{"formula": "BaGa₂H₂", "sg": "P3̄m1", "xc": "DFT-PBEsol", "density of states N(E) averaged over approximately EF ± 0.2 eV [states/eV per atom]": 0.053}
{"formula": "Na₃ZnO(PO₄)", "sg": "Pna2₁", "xc": "DFT-HSE06", "total magnetic moment per atom [μB/atom]": 0.00}
{"formula": "lithium manganese orthosilicate (Li₂MnSiO₄)", "sg": "Pc", "xc": "r²SCAN+U", "ρ_calc [g/cm^3]": 3.14, "E_compound − E_competing phases [meV/atom]": 7}
{"formula": "Hf₂OsIr₂Pt₃", "sg": "C2/m", "case": "(001) facet", "xc": "DFT-r2SCAN", "vacuum work function [eV]": 4.94}